Simulation summary

r2SCAN+U+rVV10 predicts that MnCaRb2Br6 (R-3) has a M_tot of 0.00 μB per formula unit.

HSE predicts that MnFeSb2O8 (Cmmm) (remark: another spin order may be lower) has a net magnetic moment of 9.0 μB per formula unit.